Task: estimate the DFT-r2SCAN result for WV₃Nb₂ [R3̄m].
Answer: resistivity–mean free path product along the worst axis 24.8 ×10⁻¹⁶ Ω m²

Task: estimate the HSE06 + SOC result for holes in CaLaCuSe2S [Cmcm].
Answer: Seebeck coefficient α for a doping density of 1e+18/cm³ at 900 K 720 uV/K, Seebeck coefficient α for a doping density of 1e+19/cm³ at 900 K 522 uV/K, Seebeck coefficient α for a doping density of 1e+20/cm³ at 900 K 330 uV/K and Seebeck coefficient α for a doping density of 1e+21/cm³ at 900 K 167 uV/K